DFT results

As4Cu3PtSr2 [P-4m2]; r2SCAN meta-GGA; states at the Fermi level: 0.40 per eV per atom
AlCo2Ge [P4/mmm]; r2SCAN meta-GGA; log moment slope with log volume: 1.09; hydrostatic bulk modulus: 194 GPa
CdCu2GeS3Se [Cm], (1 1 -2) surface, Cu-terminated, with S beneath, from the bulk band edges; r2SCAN meta-GGA; surface electron affinity: 4.6 eV
GaLaMg2 [Cmcm]; r2SCAN meta-GGA; absorption of a small sphere in water (400 to 700 nm): 15 μm²/μm³; absorption of a small sphere in water (700 to 1350 nm): 3.0 μm²/μm³
AgAl5Te8 [P-42m], holes; HSE06 + SOC; highest power factor over relaxation time (300 K): 20 ×10¹⁰ W/(m K² s); highest power factor over relaxation time (600 K): 43 ×10¹⁰ W/(m K² s); highest power factor over relaxation time (900 K): 58 ×10¹⁰ W/(m K² s)
Mg2Pb3S3Se2 [Imm2], at 4 GPa; GGA-PBEsol; calculated smallest direct gap: 0.555 eV
quartz (O2Si) [P3_221], carbon–carbon defect pair (C_O–C_O); r2SCAN meta-GGA (remark: C_O–C_O(-2) has rearranged away from the named sites); transition level above valence band (-1/-2): 6.42 eV
Be3O4Ra [P-62c]; r2SCAN meta-GGA; energy above hull: 10 meV/atom; cohesive energy: 5.88 eV/atom; density: 5.87 g/cm³; formation energy with spin-orbit coupling: -2.856 eV/atom
CdIrO6Sr3 [R-3c], at 600 kelvin; r2SCAN meta-GGA; lattice thermal conductivity (a): 1.9 W/(m K); lattice thermal conductivity (b): 1.9 W/(m K); lattice thermal conductivity (c): 2.8 W/(m K)
AgBr8Na6 [Fm-3m]; r2SCAN+rVV10; field gradient Vzz (Na): 0.12 ×10²¹ V/m²; field gradient's asymmetry (Na): 0.44; quadrupole coupling size (Na): 0.309 MHz; highest NQR line (Na): 0.159 MHz; field gradient Vzz (Ag): 0.00 ×10²¹ V/m²
B2Co2Ho [I4/mmm]; r2SCAN meta-GGA; formation energy: -0.6 eV/atom
Co6NbSi5 [Cmmm], at a pressure of 6 GPa; GGA-PBEsol; volume: 11 Å³/atom
Nb2NiPd9 [P4/mmm]; r2SCAN meta-GGA; states at the Fermi level per eV per atom of its element (Nb 4d): 0.49; states at the Fermi level per eV per atom of its element (Ni 3d): 1.95; states at the Fermi level per eV per atom of its element (Pd 4d): 0.11
Br7Cs2I [I4/mmm]; r2SCAN+rVV10; hole mass (in the ab plane): 0.56 m_e; hole mass (along c): 0.33 m_e
Ge5Ir6Pb [R32]; r2SCAN meta-GGA; density of states within about 0.4 eV of the Fermi level: 0.378 states/eV per atom; highest zone-centre vibration of the computed cell: 239.4 cm⁻¹; energy of mixing from IrPb and IrGe in the P63/mmc structure: -26.77 meV/atom
Sr2B5O9Cl [Pnn2]; r2SCAN meta-GGA; energy above hull: 0.0 meV/atom; cohesive energy: 6.49 eV/atom; density: 3.23 g/cm³
C6H14Cl2N2O2Zn [P-1]; r2SCAN+rVV10; electrons per atom (filled shells, N 2p): 3.4; band centre from the valence band top (filled shells, N 2p): -4.54 eV; electrons per atom (filled shells, H 1s): 0.6; band centre from the valence band top (filled shells, H 1s): -4.27 eV; electrons per atom (filled shells, Zn 3d): 10; band centre from the valence band top (filled shells, Zn 3d): -4.86 eV
Ge2Sc5Te2 [Cmce], (0 0 1) surface, terminated by 2 Sc, with Ge beneath; r2SCAN meta-GGA; moment within spheres of topmost atoms (Sc): 0.13 μB
Co7Mn [Fm-3m]; r2SCAN meta-GGA; bulk modulus: 192 GPa
O3W [P-42_1m]; r2SCAN meta-GGA; electron density of states mass: 1.4 m_e; effective density of conduction states at 300 K: 4.3e+19 per cm³; distance to the next conduction band: 0.45 eV; hole mass: 1.7 m_e; hole density of states mass: 4.9 m_e; effective density of valence states at 300 K: 2.7e+20 per cm³
MgZnSe2 [Cm], Pr on Zn's site, site 2a at 0.49 0 0.49; HSE06 hybrid DFT (remark: 4f levels left out); transition level above valence band (+1/0): 2.96 eV; transition level below conduction band (+1/0): 0.04 eV
La2NiSn [Pnma]; r2SCAN meta-GGA; absorption of a small sphere in water (400 to 700 nm): 17 μm²/μm³; absorption of a small sphere in water (700 to 1350 nm): 5.2 μm²/μm³
Fe3Ga2 [R-3m]; r2SCAN meta-GGA; colour CIELAB (L*): 81; colour CIELAB (a*): -2; colour CIELAB (b*): 4; colour CIELAB (C*): 5
S3Tl2Zr [P2_1/m]; HSE06 + SOC; undoped conductivity over relaxation time (best conducting, 900 K): 0.0040 ×10¹⁸ per Ω m s; undoped conductivity over relaxation time (second, 900 K): 0.0028 ×10¹⁸ per Ω m s; undoped conductivity over relaxation time (third, 900 K): 0.0011 ×10¹⁸ per Ω m s
CdHgZnSe3 [Imm2]; r2SCAN meta-GGA; lowest optical phonon at the zone centre (negative if imaginary): 23.92 cm⁻¹
Na6CaI8 [Fm-3m]; r2SCAN+rVV10; mean on site force constant (Na): 24 N/m; mean on site force constant (Ca): 68 N/m; mean on site force constant (I): 37 N/m
CaMg2N2 [P-3m1], (0001) surface; r2SCAN meta-GGA; surface energy: 0.9 J/m2
HoMg2 [P6_3/mmc]; r2SCAN meta-GGA; electrons per atom (filled shells, Ho 5d): 2.4; band centre from the Fermi level (filled shells, Ho 5d): -1.19 eV
BiCsO2 [C2/c], hole transport; HSE06 + SOC; Seebeck coefficient at 900 K (doping 1e+18 per cm³): 786 μV/K; Seebeck coefficient at 900 K (doping 1e+19 per cm³): 588 μV/K; Seebeck coefficient at 900 K (doping 1e+20 per cm³): 389 μV/K; Seebeck coefficient at 900 K (doping 1e+21 per cm³): 191 μV/K
Y9CN5F6 [Cm]; r2SCAN meta-GGA; formation energy: -2.7 eV/atom
ClH3Si [Pmn2_1]; rVV10; lowest optical phonon at the zone centre (negative if imaginary): 67.27 cm⁻¹
TaMo4 [I4/m], (120) surface; r2SCAN meta-GGA; surface energy: 3.2 J/m2